DFT results

Task: estimate the r²SCAN+rVV10 result for tetragonal Ba2Bi3 (P4/mbm).
Answer: reflectance (450 nm) 43 %, reflectance (550 nm) 42 %, reflectance (633 nm) 51 % and reflectance (650 nm) 52 %

Task: estimate the DFT (r2SCAN) result for monoclinic Pd3Pt4Al2 (C2/m).
Answer: elastic constant (C44) 90.5 GPa, elastic constant (C55) 47.5 GPa, elastic constant (C66) 79.1 GPa, elastic constant (C15) 21.5 GPa, elastic constant (C25) 10.6 GPa and elastic constant (C35) -30.9 GPa

Q: What does DFT (r2SCAN) give for Rh3Al4 (R-3m) (remark: metallic, and in good metals electrons carry most of the heat)?
A: The bulk over shear modulus is 2.34, the longitudinal sound speed is 6.34 km/s, the transverse sound speed is 3.31 km/s, the mean sound speed is 3.70 km/s, the Debye temperature is 451 K and the minimum lattice thermal conductivity is 1.2 W/(m K).

Task: estimate the PBEsol+DMFT result for Mn2IrIn (F-43m) (on the lattice of Mn2CoIn).
Answer: computed band gap 0.0 eV